First-principles data

Crystal  Space group  Method  Result
NaCHN4·H2O  Pmma  r²SCAN+rVV10  effective mass of electrons in the layer plane 2.8 m0; density-of-states mass of conduction electrons 2.8 m0; effective conduction band density of states (300 K) 1.2e+20 cm^-3; energy separation to the next conduction band 0.81 eV; hole mass 1.8 m0; effective hole mass in the layer plane 2.0 m0
UCrSe₄  #10  r²SCAN+rVV10  effective mass of electrons in the layer plane 3.6 m0; density-of-states mass of conduction electrons 6.4 m0; effective conduction band density of states (300 K) 4.1e+20 cm^-3; CB1–CB2 separation within the CBM spin channel 0.00 eV; hole mass 1.7 m0; effective hole mass in the layer plane 1.5 m0
NaClF6  C2/m  r²SCAN+rVV10  effective mass of electrons in the layer plane 2.7 m0; density-of-states mass of conduction electrons 5.8 m0; effective conduction band density of states (300 K) 3.5e+20 cm^-3; energy separation to the next conduction band 0.20 eV; hole mass 2.7 m0; effective hole mass in the layer plane 2.9 m0
CoO2  C2/m  r²SCAN+U+rVV10  effective mass of electrons in the layer plane 2.8 m0; density-of-states mass of conduction electrons 6.6 m0; effective conduction band density of states (300 K) 4.2e+20 cm^-3; CB1–CB2 separation within the CBM spin channel 0.03 eV; hole mass 2.0 m0; effective hole mass in the layer plane 2.4 m0